r²SCAN+U predicts that SrHfV2O8 (space group P2_1/c, no. 14) has a Γ_4ph/Γ_total of heat-carrying phonons at 300 K (r2SCAN+U, BTE) of 7.6 %.